Computed values

AgInF₆ [R3̄] by r2SCAN -> maximum integrated spin magnetization within an atomic sphere 0.99 μB